crystal	space group	method	result
CsF6K2W	P21/c, no. 14	r2SCAN+U	local magnetic moment on W 1.51 μB
C14H8ClCuN5O4	Cc, no. 9	r2SCAN+rVV10	local magnetic moment on Cu 0.67 μB
NiPaU2S5	Cmc21	DFT (r2SCAN)	local magnetic moment on Ni -0.09 μB; local magnetic moment on Pa 0.75 μB
Ba3IrPt	R-3m, no. 166	r2SCAN+rVV10	local magnetic moment on Ir 0.49 μB
Mg2CoF6	R3	r2SCAN+U	local magnetic moment on Co 2.63 μB
Br6KLi2Np	R3, no. 146	r2SCAN+U	local magnetic moment on Np 3.79 μB
CoMg3Sc3	Fd-3m, no. 227	DFT (r2SCAN)	local magnetic moment on Sc 0.16 μB; local magnetic moment on Co -0.60 μB
FeIrV6	Amm2, no. 38	DFT (r2SCAN)	local magnetic moment on Fe 1.86 μB; local magnetic moment on Ir 0.14 μB
As4CoLa2Ni3	P-4m2, no. 115	DFT (r2SCAN)	local magnetic moment on La -0.04 μB; local magnetic moment on Co 1.51 μB
MnPt6Sn	P4/mmm	DFT (r2SCAN)	local magnetic moment on Mn 4.14 μB
UNb3O10	Fddd	r2SCAN+U	local magnetic moment on U 0.77 μB
PaPu2Se6Tl3	C2/m, no. 12	r2SCAN+rVV10	local magnetic moment on Pa 1.07 μB; local magnetic moment on Pu 5.09 μB
cubic double perovskite strontium iron molybdate	-	DFT (r2SCAN)	local magnetic moment on Fe 3.74 μB; local magnetic moment on Mo -0.29 μB; local magnetic moment on O 0.09 μB
AcMnO6Pt	P312, no. 149	DFT (r2SCAN)	local magnetic moment on Mn 2.40 μB; local magnetic moment on Pt -0.26 μB; local magnetic moment on O -0.06 μB
FeV5W4	P4/mmm, no. 123	DFT (r2SCAN)	local magnetic moment on Fe 2.40 μB
MnSe4Sn	C2/m, no. 12	r2SCAN+rVV10	local magnetic moment on Mn 3.35 μB
AgBr6CeFr2	Fm-3m, no. 225	r2SCAN+U	local magnetic moment on Ce 1.01 μB
CaYNi4	F-43m	DFT (r2SCAN)	local magnetic moment on Ni 0.11 μB
CoInPtTi	F-43m, no. 216	DFT (r2SCAN)	local magnetic moment on Ti 0.11 μB; local magnetic moment on Co 1.75 μB; local magnetic moment on Pt 0.16 μB
InMnSr2Te5	Cmc21, no. 36	r2SCAN+rVV10	local magnetic moment on Mn 4.21 μB
Fe5Ga7Zr	Imm2, no. 44	DFT (r2SCAN)	local magnetic moment on Zr -0.13 μB
BiIn2NiO6	R3, no. 146	r2SCAN+U	local magnetic moment on Bi -0.09 μB; local magnetic moment on Ni 1.67 μB
LaSc2	P-3m1, no. 164	DFT (r2SCAN)	local magnetic moment on La -0.08 μB
Ba2K3O6U	C2/m, no. 12	r2SCAN+U	local magnetic moment on U 0.91 μB
Cl6RbTl2V	R-3, no. 148	r2SCAN+U+rVV10	local magnetic moment on V 1.75 μB
B2CeEu2N4	Immm, no. 71	DFT (r2SCAN)	local magnetic moment on Ce 0.54 μB; local magnetic moment on Eu 6.41 μB; local magnetic moment on N -0.08 μB
Fe4Ni15Zn	P4/mmm, no. 123	DFT (r2SCAN)	local magnetic moment on Zn -0.05 μB
Ni5U	F-43m, no. 216	DFT (r2SCAN)	local magnetic moment on U -0.81 μB
Co3Ni3Ti2	Pmmm, no. 47	DFT (r2SCAN)	local magnetic moment on Ti -0.43 μB
CuNi7Pt2	P-1, no. 2	DFT (r2SCAN)	local magnetic moment on Pt 0.27 μB
Cu3FeZr4	P4/mmm, no. 123	DFT (r2SCAN)	local magnetic moment on Fe -1.86 μB
NaO8Tc2Tl3	C2/m, no. 12	DFT (r2SCAN)	local magnetic moment on Tc 0.40 μB